Compound; Symmetry; Theory; E_f [eV atom⁻¹]
MgCd₂ZnTe₄ (magnesium cadmium zinc telluride); I4̄; HSE06+D3; -0.60
Ni₂GaSi₂ (nickel gallium silicide); P6₃/mmc; DFT-r2SCAN; -0.36